At the an independent-particle absorption spectrum (r2SCAN, shifted to HSE06's gap) level, rock-salt PbS (gap: HSE06, wavelength: 248, thickness: 500) shows a calculated absorption onset relative to the band gap of 0.16 eV, a refractive index at a wavelength of 248 nm of 1.39 and a Δn at 248 nm of 0.000. Measurements on PbS (Fm-3m) find a refractive index of 4.1 (rock salt, 300 K).